## AlSb (P42/mnm)
AM05 results
unit-cell volume: 250.2 Å³
number of formula units Z: 4

## Cu3Ir4Si2 (P-3m1)
HSE06 hybrid DFT results
unit cell volume: 113.8 Å³
number of formula units Z: 1

## cubic lithium antimonide
MACE-MPA-0 (machine-learned potential) results
cell volume V (Z = 4): 282.2 Å³

## Ti5W (P-1)
GGA-PBEsol results
cell volume (Z = 1): 97.97 Å³

## intermetallic LaAu2Sn2 (I4/mmm)
GGA-PBEsol results
cell volume V: 239.4 Å³
number of atoms in the cell: 10

## strontium ruthenium oxide Sr2Ru3O8 (C2/m)
MACE-MPA-0 (machine-learned potential) results
volume of the unit cell: 367.5 Å³
number of formula units Z: 2

## cubic titanium trialuminide
r2SCAN meta-GGA results
volume of the conventional unit cell (Z = 1): 61.80 Å³

## vanadium molybdenum rhenium nitride V3Mo2Re4N8 (P31m)
r2SCAN meta-GGA results
unit cell volume: 519.2 Å³
number of formula units Z: 3
volume per atom: 10.18 Å³

## double perovskite barium nickel tungstate
GGA-PBEsol results
unit cell volume (Z = 4): 513.7 Å³

## intermetallic Mn4FeIr3 (I4/mmm)
SevenNet-0 (machine-learned potential) results
cell volume V (16 atoms): 211.5 Å³

## lanthanum zinc arsenide LaZn3As3 (Pnma)
r2SCAN+rVV10 results
cell volume: 589.4 Å³
number of atoms in the cell: 28
volume per atom: 21.05 Å³

## copper iron selenide (P-4m2)
rVV10 results
remark: not the ground state
cell volume V (4 atoms): 82.43 Å³
volume per atom: 20.61 Å³

## NaSrZnBi (F-43m)
GGA-PBEsol results
volume of the unit cell (Z = 4): 457.2 Å³

## face-centered cubic thallium
r2SCAN meta-GGA results
unit cell volume (4 atoms): 119.2 Å³

## intermetallic TaCu2 (Cmcm)
r2SCAN meta-GGA results
unit cell volume: 165.6 Å³
number of atoms in the cell: 12

## Na2Zn5S6 (P-4m2)
r2SCAN+rVV10 results
unit cell volume (13 atoms): 250.0 Å³

## CaCeBiAuO6 (Pm)
r2SCAN meta-GGA results
conventional cell volume (10 atoms): 143.3 Å³

## CdZnS2 (Pmc21)
r2SCAN meta-GGA results
cell volume V (8 atoms): 178.6 Å³
volume per atom: 22.32 Å³

## C2N4O4Te3 (C2/c)
HSE06+D3 results
volume of the conventional unit cell (Z = 4): 981.8 Å³

## manganese mercury selenide MnHg3Se4 (P-43m)
MACE-MPA-0 (machine-learned potential) results
unit cell volume: 237.2 Å³
number of formula units Z: 1

## lead mercury bromide Pb3HgBr6 (P2_1/m)
r2SCAN meta-GGA results
volume of the unit cell (Z = 2): 668.2 Å³

## LaOBr (P4/nmm)
B3LYP results
remark: it relaxed far from the starting structure
cell volume V: 204.5 Å³
number of formula units Z: 2

## L12 ScIr3 (Pm-3m)
r2SCAN meta-GGA results
unit cell volume (4 atoms): 60.12 Å³
volume per atom: 15.03 Å³

## BaTh2SeS4 (I4/mcm)
HSE06+D3 results
unit cell volume: 794.9 Å³
number of atoms in the cell: 32